Simulation summary

Y₅Sb₄As (I4/mmm, no. 139) by r2SCAN+rVV10 → cell volume (20 atoms) 571.2 Å³
MgLuNi₂P₂ (P3̄m1, no. 164) by GGA-PBEsol → unit cell volume 89.61 Å³, number of formula units Z 1, volume per atom 14.94 Å³
Ta₃MnRu₂ (P4/mmm, no. 123) by GGA-PBEsol → conventional cell volume (6 atoms) 89.71 Å³
Ti₂AuH₂ (I4/mmm, no. 139) by HSE → volume of the conventional unit cell (Z = 2) 108.1 Å³